Computed values

compound & space group & method & result \\
\hline
intermetallic LaRh2Cu4 & I4/mmm, No. 139 & r2SCAN & unit cell volume 212.1 Å³; number of formula units Z 2 \\
SrMg3In & Pnma & r2SCAN & unit cell volume (Z = 4) 573.6 Å³; volume per atom 28.68 Å³ \\
CoZnSn & Amm2 & r2SCAN & unit cell volume 200.0 Å³; number of atoms in the cell 12; volume per atom 16.67 Å³ \\
AlBCTe & P3m1, No. 156 & rev-vdW-DF2 & unit cell volume 62.04 Å³; number of atoms in the cell 4; volume per atom 15.51 Å³ \\
nickeline (NiAs) & - & PBE & unit cell volume 58.15 Å³; number of atoms in the cell 4; volume per atom 14.54 Å³ \\
NiPd5C2 & C2 & PBEsol & unit cell volume 196.8 Å³; number of atoms in the cell 16; volume per atom 12.30 Å³ \\
Ti3Mo3Ge2Si & P-62m, No. 189 & r2SCAN & unit cell volume (9 atoms) 138.6 Å³ \\
platinum selenide PtSe2 & C2/m, No. 12 & rVV10 & unit cell volume (Z = 4) 271.6 Å³ \\
intermetallic Nb5Pb & Cmmm, No. 65 & MACE-MPA-0 (machine-learned potential) & unit cell volume 228.6 Å³; number of formula units Z 2 \\
Y2TeSeF2 & C2/m, No. 12 & PBEsol & unit cell volume 530.7 Å³; number of atoms in the cell 24 \\
Ge5Te6 & R-3m, No. 166 & r2SCAN+rVV10 & unit cell volume (hexagonal axes, 33 atoms) 891.3 Å³ \\
magnesium hafnium nitride MgHf3N4 & Pm-3m, No. 221 & r2SCAN+rVV10 & unit cell volume (Z = 1) 89.68 Å³ \\
Sc2OTe2 & I4/mmm, No. 139 & r2SCAN+rVV10 & unit cell volume (Z = 2) 253.1 Å³; volume per atom 25.31 Å³ \\
GeSc2Te4 & I-4m2, No. 119 & PET-OMAD-S (machine-learned potential) & unit cell volume (14 atoms) 391.7 Å³ \\
MgHfRuCu & F-43m & LDA & unit cell volume 241.3 Å³; number of atoms in the cell 16 \\
AgInSeTe & Cc, No. 9 & r2SCAN & unit cell volume 495.5 Å³; number of formula units Z 4; volume per atom 30.97 Å³ \\
CaPtAs & P-6m2 & rSCAN & unit cell volume 64.19 Å³; number of formula units Z 1 \\
WC-type ZrS & P-6m2, No. 187 & r2SCAN & unit cell volume (2 atoms) 35.81 Å³ \\
vanadium tantalum niobium carbide VTa3Nb2C3 & P3m1, No. 156 & LDA & unit cell volume 116.4 Å³; number of formula units Z 1 \\
AsO & P3m1, No. 156 & r2SCAN+rVV10 & unit cell volume 540.5 Å³; number of atoms in the cell 24 \\
scandium gallium oxide ScGaO3 & R3c, No. 161 & PBEsol & unit cell volume (hexagonal axes) 321.1 Å³; number of atoms in the cell 30 \\
Cd2Mg2SeTe3 & R3m & PBEsol & unit cell volume (hexagonal axes) 772.3 Å³; number of atoms in the cell 24; volume per atom 32.18 Å³ \\
indium gallium phosphide In2GaP3 & P3m1, No. 156 & MACE-MPA-0 (machine-learned potential) & unit cell volume (Z = 1) 149.0 Å³ \\
Ba2YInSe5 & Cmc21 & revTPSS & unit cell volume (Z = 4) 1076 Å³ \\
magnesium mercury oxide MgHg3O4 & Pmc2_1, No. 26 & r2SCAN+rVV10 & unit cell volume 1177 Å³; number of formula units Z 10 \\
intermetallic ScPtAg & I4mm, No. 107 & rev-vdW-DF2 & unit cell volume 106.6 Å³; number of formula units Z 2 \\
TiNbSi2 & C2/m & optB86b-vdW & unit cell volume (8 atoms) 122.4 Å³ \\
hafnium tantalum niobium oxide HfTaNb2O8 & C2/m, No. 12 & PET-OMat-S (machine-learned potential) & unit cell volume 298.8 Å³; number of formula units Z 2 \\
intermetallic PdCd3 & Pm-3m, No. 221 & CHGNet 0.3.0 (machine-learned potential) & unit cell volume 77.10 Å³; number of atoms in the cell 4 \\
PbZnSeTe & R3m, No. 160 & r2SCAN+rVV10 & unit cell volume (hexagonal axes) 786.8 Å³; number of formula units Z 6 \\
Y3Ni6Sn5 & Immm & r2SCAN & unit cell volume 509.6 Å³; number of atoms in the cell 28 \\
yttrium nitride Y5N & R-3m, No. 166 & PET-OMAD-S (machine-learned potential) & unit cell volume (hexagonal axes) 457.4 Å³; number of formula units Z 3 \\